DFT results

* Eu2O2S (space group P-3m1): r2SCAN net magnetization 2.40 Bohr magnetons per atom